Computed values

Al1 O6 Sb1 Sn1 (space group No. 163), Mn-on-Sn substitution (Mn_Sn); r²SCAN with HSE06 band edges (remark: further charges may be stable); 0–0 transition energy for hole capture starting from charge state -1: 2.50 eV; Franck–Condon shift for hole capture at charge -1: 0.96 eV; average phonon energy for hole capture in charge state -1: 69 meV; lower-bound Huang-Rhys factor for capture of a hole by the defect with charge -1: 13.9; classical nonradiative hole-trapping barrier (defect charge -1 before capture): 0.62 eV; emission peak energy for radiative hole capture in charge state -1: 1.54 eV
titanite (CaTiSiO5) (space group No. 15), P-on-Si substitution (P_Si); r²SCAN with HSE06 band edges (remark: further charges may be stable); 0–0 transition energy for hole capture starting from charge state 0: 3.90 eV; Franck–Condon shift for hole capture at charge 0: 0.91 eV; average phonon energy for hole capture in charge state 0: 97 meV; lower-bound Huang-Rhys factor for capture of a hole by the defect with charge 0: 9.4; classical nonradiative hole-trapping barrier (defect charge 0 before capture): 2.43 eV; emission peak energy for radiative hole capture in charge state 0: 2.98 eV
geikielite (MgTiO3) (space group No. 148), Al-on-Ti substitution (Al_Ti); r²SCAN with HSE06 band edges; zero-phonon line (ZPL) for electron capture at q = 0: 3.80 eV; reorganisation energy λ for electron capture by a centre of charge 0: 1.24 eV; average phonon energy for electron capture in charge state 0: 61 meV; lower bound on the Huang–Rhys factor S for electron capture in charge state 0: 20.3; classical NMP barrier (e⁻ capture, initial charge state 0): 1.31 eV; luminescence band maximum for radiative capture of an electron by the defect with charge 0: 2.56 eV
Cl6 Cs2 Ge1 (space group No. 225), Al-on-Ge substitution (Al_Ge); r²SCAN+rVV10 with HSE06 band edges; zero-phonon line (ZPL) for electron capture at q = 0: 1.44 eV; reorganisation energy λ for electron capture by a centre of charge 0: 1.21 eV; average phonon energy for electron capture in charge state 0: 31 meV; lower bound on the Huang–Rhys factor S for electron capture in charge state 0: 39.2; classical NMP barrier (e⁻ capture, initial charge state 0): 0.01 eV
tetradymite Bi2Te2S, Sn-on-Bi substitution (Sn_Bi); r²SCAN+rVV10 with HSE06 band edges (remark: further charges may be stable); zero-phonon line (ZPL) for electron capture at q = 0: 0.47 eV; reorganisation energy λ for electron capture by a centre of charge 0: 0.22 eV; average phonon energy for electron capture in charge state 0: 18 meV; lower bound on the Huang–Rhys factor S for electron capture in charge state 0: 12.0; classical NMP barrier (e⁻ capture, initial charge state 0): 0.07 eV
Na2BeSiO4 (space group P21/c), O vacancy, site 4e at 0.06 0.24 0.38; r²SCAN with HSE06 band edges (remark: further charges may be stable); zero-phonon line (ZPL) for electron capture at q = +1: 3.46 eV; reorganisation energy λ for electron capture by a centre of charge +1: 1.48 eV; average phonon energy for electron capture in charge state +1: 71 meV; lower bound on the Huang–Rhys factor S for electron capture in charge state +1: 20.8; classical NMP barrier (e⁻ capture, initial charge state +1): 0.66 eV; luminescence band maximum for radiative capture of an electron by the defect with charge +1: 1.97 eV
Sb1 Sc1 Te3 (space group No. 62), Sc monovacancy (V_Sc); r²SCAN+rVV10 with HSE06 band edges; zero-phonon line (ZPL) for electron capture at q = +1: 0.59 eV; classical NMP barrier (e⁻ capture, initial charge state +1): 0.01 eV
Ga1 In1 O4 Zn1 (space group No. 63), Zn monovacancy (V_Zn); r²SCAN with HSE06 band edges; zero-phonon line (ZPL) for electron capture at q = -1: 1.01 eV; reorganisation energy λ for electron capture by a centre of charge -1: 0.93 eV; average phonon energy for electron capture in charge state -1: 50 meV; lower bound on the Huang–Rhys factor S for electron capture in charge state -1: 18.7; classical NMP barrier (e⁻ capture, initial charge state -1): 0.00 eV
alpha-MoO3 (space group No. 62), Cl-on-O substitution (Cl_O), 4c position, (x, y, z) = (0.23, 0.25, 0.03); HSE06 (remark: further charges may be stable); 0–0 transition energy for hole capture starting from charge state 0: 2.39 eV; Franck–Condon shift for hole capture at charge 0: 0.72 eV; average phonon energy for hole capture in charge state 0: 84 meV; lower-bound Huang-Rhys factor for capture of a hole by the defect with charge 0: 8.5; classical nonradiative hole-trapping barrier (defect charge 0 before capture): 0.97 eV; emission peak energy for radiative hole capture in charge state 0: 1.67 eV
P1 Ru1 S1 (space group No. 14), interstitial H atom (H_i); r²SCAN with HSE06 band edges; 0–0 transition energy for hole capture starting from charge state 0: 1.06 eV; Franck–Condon shift for hole capture at charge 0: 0.32 eV; emission peak energy for radiative hole capture in charge state 0: 0.75 eV; FWHM at 300 K of the luminescence from hole capture by a centre of charge 0: 0.36 eV
Mg3 O4 Zn1 (space group No. 47), O interstitial (O_i); r²SCAN with HSE06 band edges; 0–0 transition energy for hole capture starting from charge state -1: 3.93 eV; Franck–Condon shift for hole capture at charge -1: 2.46 eV; emission peak energy for radiative hole capture in charge state -1: 1.47 eV; FWHM at 300 K of the luminescence from hole capture by a centre of charge -1: 0.96 eV
Ca2 O7 V2 (space group No. 12), Si-on-vanadium substitution (Si_V); r²SCAN with HSE06 band edges (remark: further charges may be stable); zero-phonon line (ZPL) for electron capture at q = 0: 3.17 eV; reorganisation energy λ for electron capture by a centre of charge 0: 1.01 eV; average phonon energy for electron capture in charge state 0: 66 meV; lower bound on the Huang–Rhys factor S for electron capture in charge state 0: 15.3; classical NMP barrier (e⁻ capture, initial charge state 0): 1.16 eV; luminescence band maximum for radiative capture of an electron by the defect with charge 0: 2.17 eV
ilmenite-type ZnSnO3 (space group No. 148), O monovacancy (V_O); r²SCAN with HSE06 band edges (remark: further charges may be stable); 0–0 transition energy for hole capture starting from charge state +1: 2.51 eV; Franck–Condon shift for hole capture at charge +1: 1.16 eV; average phonon energy for hole capture in charge state +1: 39 meV; lower-bound Huang-Rhys factor for capture of a hole by the defect with charge +1: 29.6; classical nonradiative hole-trapping barrier (defect charge +1 before capture): 0.39 eV; emission peak energy for radiative hole capture in charge state +1: 1.35 eV
Aurivillius-phase SrBi2Ta2O9 (space group Cmc21), N on O's site, site 8b at 0.16 0.32 0.48; r²SCAN with HSE06 band edges (remark: further charges may be stable); zero-phonon line (ZPL) for electron capture at q = 0: 2.28 eV; reorganisation energy λ for electron capture by a centre of charge 0: 1.16 eV; average phonon energy for electron capture in charge state 0: 50 meV; lower bound on the Huang–Rhys factor S for electron capture in charge state 0: 23.2; classical NMP barrier (e⁻ capture, initial charge state 0): 0.27 eV; luminescence band maximum for radiative capture of an electron by the defect with charge 0: 1.11 eV
Ac1 Cl3 (space group No. 176), Cl interstitial (Cl_i); r²SCAN+rVV10 with HSE06 band edges (remark: further charges may be stable); zero-phonon line (ZPL) for electron capture at q = 0: 3.20 eV; average phonon energy for electron capture in charge state 0: 23 meV; luminescence band maximum for radiative capture of an electron by the defect with charge 0: 2.10 eV
Mo2 O8 Zr1 (space group No. 12), Mo-on-Zr antisite (Mo_Zr); HSE06; 0–0 transition energy for hole capture starting from charge state +1: 2.43 eV; Franck–Condon shift for hole capture at charge +1: 0.80 eV; average phonon energy for hole capture in charge state +1: 106 meV; lower-bound Huang-Rhys factor for capture of a hole by the defect with charge +1: 7.6; classical nonradiative hole-trapping barrier (defect charge +1 before capture): 0.83 eV; emission peak energy for radiative hole capture in charge state +1: 1.63 eV